DFT results

When Mo₅Ta₄V (P4/mmm, no. 123) is calculated with r2SCAN, the energy above hull is 31 meV/atom, the cohesive energy is 6.63 eV/atom, the states at Fermi level is 0.64 per eV per atom, the unenhanced Sommerfeld coefficient is 15.1 mJ/(mol K²), the density is 12.87 g/cm³ and the formation energy with spin-orbit coupling is -0.170 eV/atom.
When MnScSi₂Zr (C2/m, no. 12) is calculated with r2SCAN, the energy above hull is 20 meV/atom, the cohesive energy is 5.25 eV/atom, the states at Fermi level is 0.38 per eV per atom, the unenhanced Sommerfeld coefficient is 4.50 mJ/(mol K²) and the density is 4.87 g/cm³.
When Cu₁₉Ge₁₆ (P1, no. 1) is calculated with r2SCAN, the energy above hull is 112 meV/atom, the cohesive energy is 3.78 eV/atom, the states at Fermi level is 0.35 per eV per atom, the unenhanced Sommerfeld coefficient is 29.4 mJ/(mol K²) and the density is 7.59 g/cm³.
We ran r2SCAN+rVV10 on AuBaP (Cmcm, no. 63) and found that its energy above hull is 49 meV/atom, its cohesive energy is 4.19 eV/atom, its states at Fermi level is 0.009 per eV per atom, its unenhanced Sommerfeld coefficient is 0.06 mJ/(mol K²), its density is 7.43 g/cm³ and its formation energy with spin-orbit coupling is -0.987 eV/atom.
When Hf3TaN (Pmn21) is calculated with r2SCAN, the energy above hull is 93 meV/atom, the cohesive energy is 7.12 eV/atom, the states at Fermi level is 0.58 per eV per atom, the unenhanced Sommerfeld coefficient is 6.80 mJ/(mol K²), the density is 13.8 g/cm³ and the formation energy with spin-orbit coupling is -0.754 eV/atom.
When Mg3InGa4 (Pmma) is calculated with r2SCAN, the energy above hull is 103 meV/atom, the cohesive energy is 2.41 eV/atom, the states at Fermi level is 0.38 per eV per atom, the unenhanced Sommerfeld coefficient is 7.04 mJ/(mol K²) and the density is 4.98 g/cm³.
When GeLa₂Pd₆ (R3̄m, no. 166) is calculated with r2SCAN, the energy above hull is 3 meV/atom, the cohesive energy is 4.89 eV/atom, the states at Fermi level is 0.40 per eV per atom, the unenhanced Sommerfeld coefficient is 8.46 mJ/(mol K²) and the density is 9.58 g/cm³.
We ran r2SCAN on Ru₃W (Pmm2, no. 25) and found that its energy above hull is 40 meV/atom, its cohesive energy is 6.73 eV/atom, its states at Fermi level is 0.84 per eV per atom, its unenhanced Sommerfeld coefficient is 7.96 mJ/(mol K²), its density is 14.36 g/cm³ and its formation energy with spin-orbit coupling is -0.007 eV/atom.
We ran r2SCAN+rVV10 on LaTiBi3 (Pbcm) and found that its energy above hull is 1 meV/atom, its cohesive energy is 4.02 eV/atom, its states at Fermi level is 0.44 per eV per atom, its unenhanced Sommerfeld coefficient is 5.25 mJ/(mol K²), its density is 9.40 g/cm³ and its formation energy with spin-orbit coupling is -0.642 eV/atom.
When Se₈TaZr₃ (R3̄m, no. 166) is calculated with r2SCAN+rVV10, the energy above hull is 37 meV/atom, the cohesive energy is 5.37 eV/atom, the states at Fermi level is 0.34 per eV per atom, the unenhanced Sommerfeld coefficient is 9.7 mJ/(mol K²), the density is 5.98 g/cm³ and the formation energy with spin-orbit coupling is -1.374 eV/atom.
When CGa₆Hf₁₀ (P3̄1m, no. 162) is calculated with r2SCAN, the energy above hull is 0.0 meV/atom, the cohesive energy is 5.81 eV/atom, the states at Fermi level is 0.63 per eV per atom, the unenhanced Sommerfeld coefficient is 25.0 mJ/(mol K²), the density is 11.77 g/cm³ and the formation energy with spin-orbit coupling is -0.621 eV/atom.
When AuRhTi₂ (P4/mmm, no. 123) is calculated with r2SCAN, the energy above hull is 48 meV/atom, the cohesive energy is 5.16 eV/atom, the states at Fermi level is 0.75 per eV per atom, the unenhanced Sommerfeld coefficient is 7.12 mJ/(mol K²), the density is 10.37 g/cm³ and the formation energy with spin-orbit coupling is -0.615 eV/atom.
When Y6SnSb5 (C2/m) is calculated with r2SCAN+rVV10, the energy above hull is 47 meV/atom, the cohesive energy is 4.90 eV/atom, the states at Fermi level is 0.27 per eV per atom, the unenhanced Sommerfeld coefficient is 7.6 mJ/(mol K²), the density is 5.90 g/cm³ and the formation energy with spin-orbit coupling is -1.278 eV/atom.
We ran r2SCAN on Al₆MgZn₂ (C2/m, no. 12) and found that its energy above hull is 87 meV/atom, its cohesive energy is 2.88 eV/atom, its states at Fermi level is 0.36 per eV per atom, its unenhanced Sommerfeld coefficient is 7.65 mJ/(mol K²) and its density is 3.60 g/cm³.
When B₄CaRh₆Y (Pmmm, no. 47) is calculated with r2SCAN, the energy above hull is 16 meV/atom, the cohesive energy is 6.02 eV/atom, the states at Fermi level is 0.36 per eV per atom, the unenhanced Sommerfeld coefficient is 10.3 mJ/(mol K²) and the density is 8.38 g/cm³.
When LaOSn (P4/nmm, no. 129) is calculated with r2SCAN, the energy above hull is 0.0 meV/atom, the cohesive energy is 5.70 eV/atom, the states at Fermi level is 0.21 per eV per atom, the unenhanced Sommerfeld coefficient is 1.47 mJ/(mol K²), the density is 6.46 g/cm³ and the formation energy with spin-orbit coupling is -2.361 eV/atom.
We ran r2SCAN on InLa₂Pt₄Si₃ (P4̄m2, no. 115) and found that its energy above hull is 53 meV/atom, its cohesive energy is 5.79 eV/atom, its states at Fermi level is 0.48 per eV per atom, its unenhanced Sommerfeld coefficient is 11.3 mJ/(mol K²), its density is 10.8 g/cm³ and its formation energy with spin-orbit coupling is -1.076 eV/atom.
We ran r2SCAN on Ti2W2C3 (C2/m) and found that its energy above hull is 57 meV/atom, its cohesive energy is 7.46 eV/atom, its states at Fermi level is 0.32 per eV per atom, its unenhanced Sommerfeld coefficient is 5.32 mJ/(mol K²), its density is 10.54 g/cm³ and its formation energy with spin-orbit coupling is -0.567 eV/atom.
When CaGa₂Sn₂Sr (P6₃/mmc, no. 194) is calculated with r2SCAN, the energy above hull is 47 meV/atom, the cohesive energy is 3.27 eV/atom, the states at Fermi level is 0.24 per eV per atom, the unenhanced Sommerfeld coefficient is 3.36 mJ/(mol K²), the density is 5.14 g/cm³ and the formation energy with spin-orbit coupling is -0.592 eV/atom.
We ran r2SCAN+rVV10 on F₂O₆Rb (C2/m, no. 12) and found that its energy above hull is 76 meV/atom, its cohesive energy is 2.85 eV/atom, its states at Fermi level is 0.46 per eV per atom, its unenhanced Sommerfeld coefficient is 9.81 mJ/(mol K²) and its density is 2.56 g/cm³.
We ran r2SCAN on B₂GaNb₄P (P6̄m2, no. 187) and found that its energy above hull is 73 meV/atom, its cohesive energy is 6.28 eV/atom, its states at Fermi level is 0.20 per eV per atom, its unenhanced Sommerfeld coefficient is 3.84 mJ/(mol K²) and its density is 6.99 g/cm³.
We ran r2SCAN on FeTi6N4 (Cmcm) and found that its energy above hull is 43 meV/atom, its cohesive energy is 6.21 eV/atom, its states at Fermi level is 0.44 per eV per atom, its unenhanced Sommerfeld coefficient is 11.3 mJ/(mol K²) and its density is 5.56 g/cm³.
We ran r2SCAN on Fe₂Sn₂Sr (Pmmn, no. 59) and found that its energy above hull is 254 meV/atom, its cohesive energy is 3.64 eV/atom, its states at Fermi level is 0.57 per eV per atom, its unenhanced Sommerfeld coefficient is 6.75 mJ/(mol K²), its density is 6.29 g/cm³ and its formation energy with spin-orbit coupling is -0.109 eV/atom.
We ran r2SCAN on LaCoIn5 (P4/mmm) and found that its energy above hull is 16 meV/atom, its cohesive energy is 3.28 eV/atom, its states at Fermi level is 0.44 per eV per atom, its unenhanced Sommerfeld coefficient is 7.21 mJ/(mol K²) and its density is 7.77 g/cm³.
We ran r2SCAN on Ga₂InY₅ (I4/mcm, no. 140) and found that its energy above hull is 0.0 meV/atom, its cohesive energy is 4.20 eV/atom, its states at Fermi level is 0.59 per eV per atom, its unenhanced Sommerfeld coefficient is 11.20 mJ/(mol K²) and its density is 5.37 g/cm³.
When Al₄Ba₂GaSi₃ (P4̄m2, no. 115) is calculated with r2SCAN, the energy above hull is 90 meV/atom, the cohesive energy is 3.83 eV/atom, the states at Fermi level is 0.32 per eV per atom, the unenhanced Sommerfeld coefficient is 7.6 mJ/(mol K²) and the density is 4.02 g/cm³.
When AlMn₂Ni₅ (Fmmm, no. 69) is calculated with r2SCAN, the energy above hull is 50 meV/atom, the cohesive energy is 4.47 eV/atom, the states at Fermi level is 0.72 per eV per atom, the unenhanced Sommerfeld coefficient is 13.60 mJ/(mol K²) and the density is 7.79 g/cm³.
When Hf2AlSi (P21/m) is calculated with r2SCAN, the energy above hull is 52 meV/atom, the cohesive energy is 5.91 eV/atom, the states at Fermi level is 0.46 per eV per atom, the unenhanced Sommerfeld coefficient is 4.36 mJ/(mol K²), the density is 9.51 g/cm³ and the formation energy with spin-orbit coupling is -0.668 eV/atom.
When MgNSc₂Zr (P4/mmm, no. 123) is calculated with r2SCAN, the energy above hull is 28 meV/atom, the cohesive energy is 4.93 eV/atom, the states at Fermi level is 0.41 per eV per atom, the unenhanced Sommerfeld coefficient is 4.85 mJ/(mol K²) and the density is 3.99 g/cm³.
When In₂Mg₆Sn (P4₂/mnm, no. 136) is calculated with r2SCAN, the energy above hull is 80 meV/atom, the cohesive energy is 2.13 eV/atom, the states at Fermi level is 0.43 per eV per atom, the unenhanced Sommerfeld coefficient is 9.18 mJ/(mol K²), the density is 4.00 g/cm³ and the formation energy with spin-orbit coupling is -0.094 eV/atom.
When Mn₃P₂ (manganese(II) phosphide) (P4̄m2, no. 115) is calculated with r2SCAN, the energy above hull is 0.0 meV/atom, the cohesive energy is 3.88 eV/atom, the states at Fermi level is 0.21 per eV per atom, the unenhanced Sommerfeld coefficient is 2.45 mJ/(mol K²) and the density is 5.02 g/cm³. Measurements on Mn3P2 (phase not stated) find a density of 5.12 g/cm³ (291 K).
We ran r2SCAN on AlIrMgRh (F4̄3m, no. 216) and found that its energy above hull is 0.0 meV/atom, its cohesive energy is 5.30 eV/atom, its states at Fermi level is 0.24 per eV per atom, its unenhanced Sommerfeld coefficient is 2.32 mJ/(mol K²), its density is 10.39 g/cm³ and its formation energy with spin-orbit coupling is -0.815 eV/atom.